DFT results

We ran r2SCAN+rVV10 on AuSe2O5 in C2/c and found that its first-neighbor distance r(Se–O) is 1.68 Å and its first-neighbor distance r(Au–O) is 2.13 Å.
When amorphous Sb40Se33Te27 is calculated with r2SCAN with HSE06's shift (remark: a learned potential made the glass; this method failed a lab check: Tauc gap, between like materials), the theoretical Tauc gap is 0.986 eV.